At the r²SCAN level, W shows a volume of the conventional unit cell (2 atoms) of 31.94 Å³.

According to rev-vdW-DF2, monoclinic Mn2CrTe6 in C2/m has a conventional cell volume (Z = 2) of 454.9 Å³.

At the r2SCAN+rVV10 level, orthorhombic BaH2I in Fmmm shows a conventional cell volume of 818.2 Å³ and a number of atoms in the cell of 32.

According to PBEsol, orthorhombic TaIrP in Pnma has a unit cell volume (12 atoms) of 170.6 Å³.

According to PET-OMat-S (machine-learned potential), orthorhombic BaPb2F6 in Immm has a unit-cell volume of 338.8 Å³ and a number of atoms in the cell of 18.

According to r²SCAN, cubic NiIrZnSn in F-43m has a unit cell volume (Z = 4) of 233.1 Å³.

According to PBEsol, Pt6ZnSb in Fm-3m has a unit cell volume (32 atoms) of 493.1 Å³.

According to r²SCAN, tetragonal Na2CdSiO4 in I-42m has a cell volume of 215.5 Å³, a number of formula units Z of 2 and a volume per atom of 13.47 Å³.

According to rMS-RPBEl, orthorhombic ZrIrPtNi in Pmmm has a unit cell volume of 59.41 Å³ and a number of formula units Z of 1.

According to AM05, tetragonal YScV2O8 in I-4 has a cell volume (Z = 2) of 265.6 Å³.

According to MACE-MPA-0 (machine-learned potential), tetragonal BeAg2SiO4 in I-4 has a conventional cell volume (16 atoms) of 183.9 Å³ and a volume per atom of 11.50 Å³.

According to PBEsol, cubic Li in Im-3m has a unit cell volume (2 atoms) of 40.50 Å³.

At the r²SCAN level, CsRbNa4O3 in I4mm shows a unit-cell volume (18 atoms) of 316.6 Å³ and a volume per atom of 17.59 Å³.

According to non-SCC DFTB (tight binding), 2H-SiC has a conventional cell volume (Z = 2) of 42.23 Å³.

According to r2SCAN+rVV10, trigonal ScGeTe3 in P-31m has a unit cell volume (Z = 2) of 311.3 Å³.

At the rev-vdW-DF2 level, monoclinic BiMnTe3 in C2/m shows a unit-cell volume of 598.5 Å³, a number of formula units Z of 4 and a volume per atom of 29.93 Å³.